formula  space group  system  functional  result
I-42d CuBSe2(103) on I-42d CuGaS2(103)  -  -  r2SCAN+rVV10  reversible work per unit area to separate the interface into two free surfaces 1.71 J/m2; shortest interatomic distance across the interface 1.93 Å; dipole-induced energy shift at the interface -0.47 eV
trigonal GaMgNaF6  P-31c, #163  -  r²SCAN  heat of formation -3.26 eV/atom
triclinic V2BaO2F8  P-1, #2  -  r2SCAN+rVV10  electron effective mass at 8° from the b axis 8.9 m_e; m_e* (10° from a*) 17 m_e; conduction-band effective mass at 26° from the c axis 41 m_e
Y2FeCoGe2C  Cm  -  r²SCAN  elastic stiffness constant C44 94.6 GPa; elastic stiffness constant C55 59.2 GPa; elastic stiffness constant C66 64.8 GPa; elastic stiffness constant C15 6.7 GPa; elastic stiffness constant C25 9.5 GPa; elastic stiffness constant C35 -24.2 GPa
monoclinic tritin tetroxide (Sn3O4)  P2_1/c, #14  Sn 3d XPS peak, reference: white tin, in space group 141  r²SCAN  BE relative to the VBM 485.23 eV; binding energy shift ΔE_B 0.33 eV; ΔBE (initial-state contribution) -1.19 eV; final-state contribution to the core-level shift 1.52 eV
Ca2La3Ge5  P21/c  -  r²SCAN  density ρ 5.41 g/cm^3; decomposition energy ΔE_d (compound minus competing phases) 29 meV per atom; DOS(E_F) 0.24 per eV per atom
rhombohedral Ag4SrP2  R-3m, #166  -  PBEsol  heat of formation -0.30 eV/atom
CaGe4O9  C2  -  r²SCAN  electron DOS effective mass 0.37 m_e; N_c at 300 K 5.6e+18 cm⁻³; energy difference between the first and second conduction bands 2.75 eV; hole mass 8.7 m_e; m*_DOS,h 19 m_e; effective density of states for holes at T = 300 K 2e+21 cm⁻³